Computed values

r2SCAN+rVV10 gives Ag$_{7}$Pb (Fm$\bar{3}$m, No. 225) a unit cell volume of 581.7 Å³ and a number of atoms in the cell of 32.